Simulation summary

[r2SCAN meta-GGA] monoclinic zirconium(IV) oxide, migration of the Al(Zr)–V(Zr) pair, 5- charge state (remark: The guest and the vacancy have formal charges of one sign, so they may repel, and be kept together only by the definition; this method missed its lab check): migration barrier (along [0 0 1]) = 1.85 eV
[r2SCAN meta-GGA] diamond-cubic carbon, bromine interstitial migration, 1+ charge state (remark: not checked against measurements): migration barrier (in all three dimensions) = 5.90 eV
[r2SCAN meta-GGA] zincblende boron nitride, migration of the In(B)–V(B) pair, 3- charge state: migration barrier (in all three dimensions) = 3.45 eV, top of the highest hop in which the guest moves = 0.07 eV
[RPA+ on r²SCAN's orbitals] zincblende indium monophosphide, tin interstitial migration, neutral charge state: migration barrier (in all three dimensions) = 0.77 eV
[HSE06 hybrid DFT] zincblende zinc telluride, antimony interstitial migration, 1- charge state (remark: The final single points moved r2SCAN's barrier by +0.14 eV, so it depends on the k-points, or on which electronic state a run finds; this method missed its lab check): migration barrier (in all three dimensions) = 0.52 eV
[CCSD(T) embedded in RPA+] bixbyite yttrium sesquioxide, nitrogen interstitial migration, 3- charge state (remark: In r2SCAN a form with the displaced host atom further from the guest, or the host further rearranged, lies up to 0.3 eV below the lowest compact form; this method missed its lab check): migration barrier (in all three dimensions) = 2.17 eV
[r2SCAN meta-GGA] zircon-type hafnium(IV) silicate, migration of the F(O)–V(O) pair, 1+ charge state: migration barrier (in all three dimensions) = 4.23 eV, top of the highest hop in which the guest moves = 3.94 eV
[r2SCAN meta-GGA] zincblende cadmium(II) telluride, phosphorus interstitial migration, 1- charge state (remark: In r2SCAN, at the highest saddle, a mostly filled level lies 0.28 eV above the host's conduction edge, so with that method's gap the defect may not hold this charge there; this method missed its lab check): migration barrier (in all three dimensions) = 0.59 eV
[HSE06 hybrid DFT] wurtzite zinc monoxide, carbon interstitial migration, 4+ charge state: migration barrier (within the (0 0 1) plane) = 1.52 eV
[r2SCAN meta-GGA] WSe2 (P63/mmc), Li migration by the interstitial mechanism, bulk 2H, charge +1: migration barrier (within the (0 0 1) plane) = 0.52 eV
[RPA+ on r²SCAN's orbitals] Al2O3, Li migration by the interstitial mechanism, θ-phase, charge +1 (remark: this method missed its lab check): migration barrier (along [0 1 0]) = 0.39 eV
[r2SCAN meta-GGA] zincblende aluminium arsenide, oxygen interstitial migration, 2- charge state: migration barrier (in all three dimensions) = 2.49 eV
[r2SCAN meta-GGA] In2O3 (Ia-3), Cr migration by the interstitial mechanism, bixbyite, charge +3, unpaired electrons: 3 (remark: r2SCAN's barrier changed by -0.30 eV from the smaller supercell to the larger, so it may not be converged in the cell's size): migration barrier (in all three dimensions) = 1.65 eV
[RPA+ on HSE06's orbitals] 4H-carborundum, silver interstitial migration, 1+ charge state (remark: this method missed its lab check): migration barrier (within the (0 0 1) plane) = 0.53 eV
[r²SCAN on a learned potential's paths] chalcopyrite CuGaSe2 (I-42d), Cu migration by the interstitial mechanism, charge: 1, path: the easiest: migration barrier = 0.10 eV
[HSE06 on a learned potential's paths] Cu3N (Pm-3m), Cu migration by the vacancy mechanism, charge: 1, path: the easiest: migration barrier = 0.69 eV
[r²SCAN on a learned potential's paths] cubic antiperovskite manganese copper nitride, copper interstitial migration, path: the easiest: migration barrier = 0.45 eV
[HSE06 hybrid DFT] zincblende zinc monoselenide, manganese interstitial migration, 2+ charge state, unpaired electrons: 5: migration barrier (in all three dimensions) = 0.74 eV
[r2SCAN meta-GGA] Mo (Im-3m), Ta migration by the vacancy mechanism, bcc, on Mo's site, paired with a vacancy of Mo: migration barrier (in all three dimensions) = 1.50 eV, top of the highest hop in which the guest moves = 1.46 eV, activation energy of diffusion = 4.58 eV, vacancy formation energy = 3.07 eV, solute-vacancy binding energy (positive if they attract) = -0.01 eV [experiment: Mo (phase not stated): activation energy of diffusion 473.1 kJ/mol (polycrystal, for Ta, 2098 to 2449 K)]